Formula  Symmetry  Case  Method  Result
Ti2Mn3Ge  P63/mmc  -  r2SCAN  DOS at E$_{F}$ 0.58 per eV per atom
Ce$_{3}$Cu$_{4}$Ge$_{4}$  Immm  -  r2SCAN  volume per atom 18.9 Å^3/atom
Cu$_{2}$CdSiSe$_{4}$  I$\bar{4}$2m  -  r2SCAN  convex hull distance ΔE$_{hull}$ 0.0 meV per atom; cohesive energy of the solid 3.43 eV/atom; density ρ 5.41 g/cc
Ga$_{4}$Ge$_{2}$SeS  I$\bar{4}$  -  PBEsol  density ρ 4.822 g/cc; average nearest-neighbor distance 2.443 angstrom; unit cell dimension a 5.668 angstrom; lattice constant c 11.47 angstrom; average bond length from S to its 4 closest atoms 2.460 angstrom; average bond length from Se to its 4 closest atoms 2.547 angstrom
Ca$_{3}$Cu$_{4}$Si$_{2}$  C2/m  (010) face, 8.0-Å-thick slab  SG4  calculated E$_{gap}$ 0.00 eV
La2NiRh  Amm2  -  r2SCAN  L* value 81; CIELAB a* 0.00; b* 3; chroma C* 3
Li8InO6  R-3  -  r2SCAN  reflectance at a wavelength of 450 nm 4 %; reflectance at a wavelength of 550 nm 4 %; reflectance at a wavelength of 633 nm 2 %; reflectance at a wavelength of 650 nm 1 %
Sr$_{4}$Ag$_{4}$AsPBi$_{2}$  P3m1  1/1 superlattice  PET-MAD-S 1.6 (machine-learned potential)  C$_{44}$ 25.08 GPa; Poisson's ratio (Voigt–Reuss–Hill average) 0.244; longitudinal acoustic velocity (polycrystalline average) 3.490 km/s; polycrystalline transverse sound velocity 2.031 km/s; Debye temperature Θ$_{D}$ from the average sound velocity 223.2 K
double perovskite Sr$_{2}$ZnUO$_{6}$  -  -  r2SCAN  vibrational Helmholtz free energy at 50 K 51 meV per atom; vibrational Helmholtz free energy at 100 K 48 meV per atom; vibrational Helmholtz free energy at 200 K 35 meV per atom; vibrational Helmholtz free energy at 298 K 13 meV per atom; vibrational Helmholtz free energy at 600 K -93 meV per atom; vibrational Helmholtz free energy at 1000 K -292 meV per atom
GaCl$_{3}$  P$\bar{1}$  under 8 GPa pressure  r2SCAN+D3(BJ)  median optical transition energy E$_{med}$ 9.501 eV
Sc$_{4}$Pd$_{2}$CuGa  R$\bar{3}$m  (10$\bar{1}$1) face, outermost layer a half layer of Cu, subsurface Sc  r2SCAN  work function φ 3.29 eV
CaAgAsO$_{4}$  I$\bar{4}$  -  r2SCAN  softest optical mode frequency at q = 0 (negative if unstable) 55.98 cm⁻¹; mean electronic dielectric constant ε$_{∞}$ 2.832; n$_{avg}$ (long-wavelength limit, mean over directions) 1.683
Sc$_{3}$Pd$_{2}$Al$_{7}$  R$\bar{3}$m  -  r2SCAN  modulus of rigidity (G) 70.3 GPa; elastic modulus (E) 173 GPa; Poisson's ratio 0.23; density ρ 4.30 g/cc; bulk modulus 108 GPa; universal elastic anisotropy (A$_{U}$) 0.04
Ta$_{2}$Ru$_{4}$ZnSn  I4$_{1}$/amd  element: Sn  harmonic phonons in HSE06 (as a correction to r2SCAN's)  lowest ω$_{opt}$(Γ) from HSE06 (< 0 if imaginary) 127 cm⁻¹; HSE06 highest zone-center phonon frequency without the non-analytical correction 261 cm⁻¹; lowest phonon frequency at cell-doubling wavevectors (HSE06, negative if imaginary) 84 cm⁻¹; HSE06 imaginary soft-mode frequency (most negative value, 0 if none) 0 cm⁻¹; highest HSE06 phonon frequency 279 cm⁻¹; HSE06 mean phonon frequency ⟨ω⟩ 182 cm⁻¹
ordered Sr$_{0.75}$Ca$_{0.25}$Br$_{2}$  R$\bar{3}$m  -  r2SCAN+rVV10  volume per atom 35.1 Å^3/atom
ScIrAu$_{2}$  P4/mmm  -  r2SCAN  mean atoms-in-molecules (AIM) basin volume for Sc 9.6 Å³; mean atoms-in-molecules (AIM) basin volume for Ir 19.6 Å³; mean atoms-in-molecules (AIM) basin volume for Au 18.6 Å³